We ran hybrid DFT (HSE06) on HfNbSnS6 in #146 (remark: doubtful: it includes the strain energy of another functional's geometry) and found that its E_form is -0.98 eV atom⁻¹.